Formula & Symmetry & Case & Theory & Remark & Result \\
\hline
spinel ZnIn2S4 & - & substitutional Mg impurity at the In site (MgIn), under the most favorable growth conditions for the defect & r2SCAN with HSE06 band edges & further charges may be stable & defect formation energy at the valence band maximum (q = +1) 1.45 eV; defect formation energy at the valence band maximum (q = 0) 1.42 eV; defect formation energy at the valence band maximum (q = -1) 1.81 eV \\
K3Li2Nb5O15 & P4bm & - & r²SCAN & - & magnetic moment per atom 0.00 μ_B/atom \\
Rh5ZnIn4 & P4/mmm & - & r²SCAN & - & cell volume per atom 15.8 Å³/atom \\
Pbam PbZrO3(001) on Fdd2 Sr3As4(110) & - & - & r2SCAN+rVV10 & - & ideal work of separation (W_sep) 1.07 J/m2; minimum atom–atom distance between film and substrate 2.47 Å; dipole potential step across the interface -0.413 eV \\